First-principles data

RbErO₂(10-14)/orthorhombic CsPbBr₃(010) interface by r2SCAN+rVV10 with HSE06 band edges (remark: 4f levels left out) -> valence band offset ΔE_v (positive if lower in CsPbBr₃) -0.902 eV, conduction band offset ΔE_c (positive if lower in CsPbBr₃) 2.52 eV
BaTe₂(112)/Sr₂Nb₂O₇(010) interface by r2SCAN+rVV10 with HSE06 band edges -> valence band offset ΔE_v (positive if lower in Sr₂Nb₂O₇) 4.00 eV, conduction band offset ΔE_c (positive if lower in Sr₂Nb₂O₇) 1.03 eV
In₄Te₃(100)/BaAgP(0001) interface by r2SCAN+rVV10 with HSE06 band edges -> valence band offset ΔE_v (positive if lower in BaAgP) -0.18 eV, conduction band offset ΔE_c (positive if lower in BaAgP) -0.45 eV
Ca₃V₂O₈(100)/t-HfO₂(001) interface by r2SCAN+rVV10 with HSE06 band edges -> valence band offset ΔE_v (positive if lower in HfO₂) 0.25 eV, conduction band offset ΔE_c (positive if lower in HfO₂) -1.05 eV